DFT results

[r²SCAN] NbP (P-6m2): phonon cutoff energy = 49 meV
[PBEsol on HSE06 bands with spin–orbit coupling] ordered Ga0.75Al0.25P (#215), electrons as charge carriers: phonon cutoff energy = 56 meV
[PBEsol with spin–orbit coupling] Y3IrPt2Sn3 (P-62m): phonon cutoff energy = 25 meV
[r²SCAN] NbNi3 (#59): phonon cutoff energy = 35 meV
[r²SCAN] RhHf2N2 (I4/mmm): phonon cutoff energy = 83 meV
[r²SCAN] CoGe2 (cobalt digermanide) (#64): phonon cutoff energy = 36 meV
[r²SCAN] Ti8CN7 (#225): phonon cutoff energy = 84 meV
[PBEsol with spin–orbit coupling] Hf5MnZn4 (P4/mmm): phonon cutoff energy = 30 meV
[r²SCAN] BaGe (barium monogermanide) (#63): phonon cutoff energy = 23 meV
[r²SCAN] HoCoC2 (Amm2): phonon cutoff energy = 160 meV
[PBEsol with spin–orbit coupling] ordered W0.75Mo0.25 (#10): phonon cutoff energy = 32 meV
[r²SCAN] Sr3Ag2In4 (#12): phonon cutoff energy = 20 meV